Computed values

Formula; Symmetry; Theory; Remark; Result
amorphous Si₀.₄₉Y₀.₃Al₀.₂₁O₁.₀₂N₀.₄₈; -; r²SCAN+rVV10; a learned potential made the glass; "mean Born charge (Al) 2.73 e; mean Born charge (N) -2.37 e; mean Born charge (O) -2.04 e; mean Born charge (Si) 3.16 e; mean Born charge (Y) 3.67 e"
C₂₂H₂₀CdN₆O₁₀; P1̄; r²SCAN + SOC; -; "valence spin splitting 0.00 meV; valence spin splitting coefficient α 0.00 eV Å; conduction spin splitting 0.00 meV; conduction spin splitting coefficient α 0.00 eV Å"
Ibam Ba₂ZnBi₂ (010) on Fd3̄m Lu₂Ti₂O₇ (100); -; r²SCAN+rVV10; -; "work of separation 1.04 J/m²; shortest distance across 2.42 Å; interface dipole -0.49 eV"
Hf2AlN; R-3m; r²SCAN; -; "quadrupole coupling size (Al) 17.9 MHz; highest NQR line (Al) 5.37 MHz; field gradient Vzz (N) -0.06 ×10²¹ V/m²; field gradient's asymmetry (N) 0.00; quadrupole coupling size (N) 0.030 MHz; highest NQR line (N) 0.022 MHz"